Crystal & Symmetry & Method & Long-wavelength index of refraction & High-frequency dielectric constant ε$_∞$ & n(589 nm) & Static electronic birefringence & Δn at 589 nm & Abbe number \\
\hline
KGaP2O7 & P21/c & r2SCAN shifted to the HSE06 gap & 1.59 & 2.53 & 1.60 & 0.009 & 0.009 & 82 \\